| compound | symmetry | case | theory | remark | result |
|---|---|---|---|---|---|
| InGa₅P₆ | #25 | sheared by +2.25% between the [100] and [010] axes | GGA-PBEsol | - | ⟨dNN⟩ 2.367 Å; minimum first-shell coordination distance d_min of In 2.497 Å; longest In bond length in the first coordination shell 2.521 Å |
| TiIn | P4/mmm | - | r²SCAN | - | bulk modulus K 94 GPa |
| Sc₅S₆ | #12 | - | r²SCAN | - | shear modulus μ 60 GPa; tensile modulus 146 GPa |
| Sr₅Bi₃ | #193 | - | r2SCAN+rVV10 | - | mean Bader atomic volume of strontium 23.9 Å3; mean Bader atomic volume of bismuth 58.5 Å3 |
| V₂FeRh₃ | #65 | - | r²SCAN | - | shear modulus μ 112 GPa; tensile modulus 287 GPa; Poisson's ratio 0.28; mass density 9.67 g/cc; incompressibility K 218 GPa; universal anisotropy 0.75 |
| Cu2C2N3H2Br2 | C2/c | - | r²SCAN | - | elastic stiffness constant C46 -0.6 GPa |
| Cu₂MoBr₆ | #12 | - | r2SCAN+U+rVV10 | - | electric field gradient Vzz at Cu -3.10 ×10²¹ V/m²; asymmetry parameter of the electric field gradient at Cu 0.98; Cu quadrupolar coupling constant CQ (absolute value) 16.5 MHz; highest nuclear quadrupole resonance frequency of copper 9.46 MHz; electric field gradient Vzz at Mo -0.59 ×10²¹ V/m²; asymmetry parameter of the electric field gradient at Mo 0.82 |
| LaMg₄Ni | #51 | - | r²SCAN | - | mass density 3.58 g/cc; decomposition energy (negative if stable) 17 meV/atom; atomisation energy per atom 2.71 eV/atom; DOS at EF 0.68 per eV per atom |
| CoRhBi | F-43m | double counting: fixed, bands: r2scan, kelvin: 600 | r2SCAN+DMFT at 600 K with a fixed double counting, paramagnetic | - | paramagnetic DMFT band gap 0.0 eV; maximum persistent local moment μ_loc (one Cartesian component, paramagnetic DMFT) 0.49 μ_B; largest equal-time local moment along one axis in DMFT 1.46 μ_B |
| Sr₂Ag₁₅Zn₂ | #166 | - | r²SCAN | - | imaginary part of the interband dielectric function at 0.5 eV 120; imaginary part of the interband dielectric function at 0.75 eV 75; imaginary part of the interband dielectric function at 1 eV 33; imaginary part of the interband dielectric function at 1.25 eV 20; imaginary part of the interband dielectric function at 1.5 eV 12; imaginary part of the interband dielectric function at 2 eV 5.6 |
| palmierite-type strontium orthovanadate | - | hole transport | HSE06 with spin–orbit coupling | - | peak thermoelectric power factor per relaxation time at 300 K 29 ×10¹⁰ W/(m K² s); peak thermoelectric power factor per relaxation time at 600 K 42 ×10¹⁰ W/(m K² s); peak thermoelectric power factor per relaxation time at 900 K 43 ×10¹⁰ W/(m K² s) |
| Rb₂Tl₂RhO₆ | #12 | - | r²SCAN | - | average QTAIM charge of Rb 0.86 e; average QTAIM charge of Tl 1.44 e; average QTAIM charge of Rh 1.66 e; average QTAIM charge of O -1.04 e |
| Sc₂HfTiIr₄ | #139 | - | r²SCAN | - | net magnetic moment μ 0.00 μB/atom |
| Sn₂GeO₄ | #140 | - | r2SCAN+rVV10 | - | calculated energy band gap 1.46 eV |
| 4H-SiC with a Ta₀.₉Al₀.₁O₂.₄ overlayer | - | - | r²SCAN | a learned potential made the glass | insulator mass density ρ 6.533 g/cc; gate dielectric optical permittivity ε_opt 3.785 |
| Cs₃MoSe₃ | #12 | - | r2SCAN+rVV10 | - | average QTAIM charge of Cs 0.78 e; average QTAIM charge of Mo 0.92 e; average QTAIM charge of Se -1.08 e |
| ScWN₃ | #161 | - | r²SCAN | - | mass density 7.78 g/cc; atomisation energy per atom 6.38 eV/atom |
| CoFe₃Al₈N₁₂ | #156 | - | r²SCAN | - | net magnetic moment μ 0.00 μB/atom |
| Rb₃NaU₃Se₈ | #12 | - | r2SCAN+rVV10 | - | energy above the convex hull 8 meV/atom; atomisation energy per atom 4.44 eV/atom; mass density 5.48 g/cc; E_form (SOC) -1.562 eV/atom |
| BaCaAu₂(1 1 0) surface | #225 | 5.3-Å-thick slab | HSE06 | doubtful | density of states within about 0.2 eV of the Fermi energy 0.493 states/eV per atom |
| TiS₅ | #63 | hole transport | HSE06 with spin–orbit coupling | - | Seebeck coefficient S at T = 300 K and doping concentration 1e+18 cm⁻³ 39 μV/K; Seebeck coefficient S at T = 300 K and doping concentration 1e+19 cm⁻³ 138 μV/K; Seebeck coefficient S at T = 300 K and doping concentration 1e+20 cm⁻³ 26 μV/K |
| MgZn₂Se₃ | #36 | - | HSE06 | - | calculated energy band gap 2.93 eV |
| LiPaCl₆ | #12 | - | HSE06 | - | calculated energy band gap 4.09 eV |
| Fm-3m Al(100) on I-43d Bi4Ge3O12(100) | - | - | r2SCAN+rVV10 with HSE06 band edges | this method failed a lab check: a barrier's change between two metals on one substrate | electron barrier height 1.45 eV; hole barrier height 3.13 eV |